Calculations on K2GeSi6O15 (space group Cc) with r2SCAN shifted to the HSE06 gap yield a refractive index at long wavelengths of 1.55, an electronic permittivity of 2.41, a refractive index at 589 nm of 1.56, a birefringence at long wavelengths of 0.007, a birefringence at 589 nm of 0.007 and a Abbe number of 81.
Calculations on SrPtF6 (space group P-31c) with r2SCAN shifted to the HSE06 gap yield a refractive index at long wavelengths of 1.57, an electronic permittivity of 2.47, a refractive index at 589 nm of 1.59, a birefringence at long wavelengths of 0.018, a birefringence at 589 nm of 0.019 and a Abbe number of 52.
With r2SCAN shifted to the HSE06 gap, we obtain for Cs3ReCl2F6 (space group C2/m) a refractive index at long wavelengths of 1.57, an electronic permittivity of 2.47, a refractive index at 589 nm of 1.25, a birefringence at long wavelengths of 0.040, a birefringence at 589 nm of 0.715 and an onset of direct absorption at 1 per μm of 2.02 eV.
Calculations on Gd2O2Se (space group P63/mmc) with r2SCAN shifted to the HSE06 gap yield a refractive index at long wavelengths of 2.27, an electronic permittivity of 5.15, a refractive index at 589 nm of 2.35, a birefringence at long wavelengths of 0.050, a birefringence at 589 nm of 0.054 and a Abbe number of 22.
Calculations on C10H20O2 (space group P21) with r2SCAN+rVV10 shifted to the HSE06 gap yield a refractive index at long wavelengths of 1.58, an electronic permittivity of 2.49, a refractive index at 589 nm of 1.59, a birefringence at long wavelengths of 0.014, a birefringence at 589 nm of 0.014 and a Abbe number of 71.
With r2SCAN+U shifted to the HSE06 gap, we obtain for ZnNiAl4O8 (space group R3m) a refractive index at long wavelengths of 1.76, an electronic permittivity of 3.10, a refractive index at 589 nm of 1.78, a Abbe number of 57, an onset of direct absorption at 1 per μm of 4.44 eV and a theoretical onset above band gap of 0.18 eV.
Calculations on ZnGaAlSe4 (zinc gallium aluminum selenide) (space group I-4) with r2SCAN shifted to the HSE06 gap yield a refractive index at long wavelengths of 2.48, an electronic permittivity of 6.14, a refractive index at 589 nm of 2.64, a birefringence at long wavelengths of 0.015, a birefringence at 589 nm of 0.011 and an onset of direct absorption at 1 per μm of 2.60 eV.
Calculations on TlYV2O8 (thallium yttrium vanadium oxide) (space group I-4m2) with r2SCAN shifted to the HSE06 gap yield a refractive index at long wavelengths of 2.16, an electronic permittivity of 4.66, a refractive index at 589 nm of 2.24, a birefringence at long wavelengths of 0.143, a birefringence at 589 nm of 0.155 and a Abbe number of 19.